Calculated properties

Cs2TiP2 [Ibam], neutral cesium vacancy, 30-atom host supercell, chemical potentials taken from the elemental phases by DFT-HSE06 (remark: doubtful: it includes the strain energy of another functional's geometry) => defect formation energy 1.78 eV
Ca2Rh4GaSn3 [P-4m2] by DFT-r2SCAN => plasma frequency 3.99 eV, rms Fermi velocity 5.18 ×10⁵ m/s, resistivity times mean free path 16.8 ×10⁻¹⁶ Ω m², lowest plasma frequency 3.32 eV, highest plasma frequency 4.29 eV, resistivity times mean free path along best axis 14.3 ×10⁻¹⁶ Ω m²